| Crystal | Space group | System | Theory | Remark | Result |
|---|---|---|---|---|---|
| a-Si0.85Ti0.15O2 | - | - | r²SCAN+rVV10 | a learned potential made the glass | mass density ρm 2.34 g/cc |
| Ga2La4O9 | P21/c, #14 | conduction electrons | r²SCAN+SOC | - | (S²σ/τ)_max at T = 300 K 2.9 ×10¹⁰ W/(m K² s); (S²σ/τ)_max at T = 600 K 8.4 ×10¹⁰ W/(m K² s); (S²σ/τ)_max at T = 900 K 13 ×10¹⁰ W/(m K² s) |
| K2NpO5Rb | Immm, #71 | - | r2SCAN meta-GGA | - | 4p-projected electron count per Rb site in the occupied bands 6.0; mean energy of the filled rubidium 4p states measured from the valence band edge -9.66 eV; 3p-projected electron count per K site in the occupied bands 6.0; mean energy of the filled potassium 3p states measured from the valence band edge -12.23 eV; 6d-projected electron count per Np site in the occupied bands 1.8; mean energy of the filled neptunium 6d states measured from the valence band edge -3.14 eV |
| SiTe2 | I-42d, #122 | - | HSE06 hybrid DFT | - | computed E_gap 1.56 eV |